First-principles data

r²SCAN run on intermetallic Sr2Pt4Ga3Bi in P-4m2 finished: unit-cell volume (Z = 1) = 211.5 Å³
PBE+D3(BJ) run on Cu2Bi2Al2S3Cl8 in P6_3/m finished: unit-cell volume = 851.1 Å³, number of formula units Z = 2
PET-OMat-S (machine-learned potential) run on HgSc2Se2Te2 in C2 finished: unit-cell volume (Z = 2) = 481.8 Å³
r2SCAN+rVV10 run on Ba2Mn2SbAs3 in Imm2 finished: unit-cell volume = 422.4 Å³, number of formula units Z = 2